compound, space group, system, experimental value, functional, remark, result
trigonal Ce2N2Se, P-3m1, -, -, r2SCAN, -, isochoric heat capacity (50 K) 26.0 J/(mol K); isochoric heat capacity (100 K) 61.5 J/(mol K); isochoric heat capacity (200 K) 95.0 J/(mol K); isochoric heat capacity (298 K) 108.5 J/(mol K); isochoric heat capacity (600 K) 120.0 J/(mol K); isochoric heat capacity (1000 K) 123.0 J/(mol K)
orthorhombic WFeB2, Amm2, -, -, r2SCAN, -, energy above hull 59 meV/atom; cohesive energy 6.53 eV/atom; states at Fermi level 0.41 per eV per atom; unenhanced Sommerfeld coefficient 3.88 mJ/(mol K²); density 11.56 g/cm³; formation energy with spin-orbit coupling -0.265 eV/atom
tetragonal Co4Ag3, I4/mmm, keeping the Ir4Ag3 lattice, -, PBEsol+DMFT, -, electronic heat capacity coefficient γ 239.12 mJ/(mol K²)
a-GeAsTe (atomic ratio Ge:As:Te = 24:32:44), -, -, -, r2SCAN+rVV10, a learned potential made the glass, vibrational entropy at 300 K 5.26 k_B per atom; zero-point energy 23.3 meV/atom
rock-salt ScBi, Fm-3m, -, -, "r2SCAN+rVV10, quasi-harmonic to first order, at constant pressure, with the electrons' part, if any", -, heat capacity at constant pressure at 300 K by r2SCAN 49.0 J/(mol K)
rhombohedral ordered In1.5Ga0.5O3, R-3, -, -, r2SCAN, -, vibrational entropy (50 K) 5.5 J/(mol K); vibrational entropy (100 K) 22.5 J/(mol K); vibrational entropy (200 K) 62.5 J/(mol K); vibrational entropy (298 K) 98.0 J/(mol K); vibrational entropy (600 K) 174.0 J/(mol K); vibrational entropy (1000 K) 235.0 J/(mol K)
rhombohedral LaMg3As3, R-3, -, -, r2SCAN+rVV10, -, vibrational entropy (50 K) 21.0 J/(mol K); vibrational entropy (100 K) 72.8 J/(mol K); vibrational entropy (200 K) 162.4 J/(mol K); vibrational entropy (298 K) 225.4 J/(mol K); vibrational entropy (600 K) 342.3 J/(mol K); vibrational entropy (1000 K) 430.5 J/(mol K)
hexagonal Sc4SnN2S, P-6m2, -, -, r2SCAN, -, energy above hull 45 meV/atom; cohesive energy 5.75 eV/atom; states at Fermi level 0.34 per eV per atom; unenhanced Sommerfeld coefficient 6.48 mJ/(mol K²); density 4.75 g/cm³; formation energy with spin-orbit coupling -1.761 eV/atom
V4SeS7, R3m, -, -, PBEsol+DMFT, -, electronic heat capacity coefficient γ 34.04 mJ/(mol K²)
orthorhombic Sc6IrGa2, Immm, -, -, r2SCAN, -, energy above hull 76 meV/atom; cohesive energy 4.71 eV/atom; states at Fermi level 0.50 per eV per atom; unenhanced Sommerfeld coefficient 10.62 mJ/(mol K²); density 5.44 g/cm³; formation energy with spin-orbit coupling -0.603 eV/atom
triclinic C8H20Cu3N2O14P4, P-1, -, -, r2SCAN+rVV10, -, vibrational entropy (50 K) 46 J/(mol K); vibrational entropy (100 K) 148 J/(mol K); vibrational entropy (200 K) 362 J/(mol K); vibrational entropy (298 K) 551 J/(mol K); vibrational entropy (600 K) 1035 J/(mol K); vibrational entropy (1000 K) 1510 J/(mol K)
rutile GeO2, -, -, "heat capacity 50.166 J/(mol K) (tetragonal, 298 K)", r2SCAN, -, isochoric heat capacity (50 K) 2.7 J/(mol K); isochoric heat capacity (100 K) 14.1 J/(mol K); isochoric heat capacity (200 K) 36.3 J/(mol K); isochoric heat capacity (298 K) 50.4 J/(mol K); isochoric heat capacity (600 K) 66.9 J/(mol K); isochoric heat capacity (1000 K) 71.7 J/(mol K)